Computed values

crystal; symmetry; case; method; calculated band gap [eV]
trigonal MgRbSbBr6; P312, no. 149; -; DD-r2SCANH; 4.97
monoclinic UCe2Rb2Se6; C2/m, no. 12; -; HSE06 hybrid DFT; 2.49
cubic CoNbSi; F-43m, no. 216; -; HSE06 hybrid DFT; 1.57
hexagonal Bi2Ge3O9; P63/m, no. 176; -3.6% (11-20) biaxial strain, out-of-plane dimension fixed; HSE06+D3(BJ); 4.44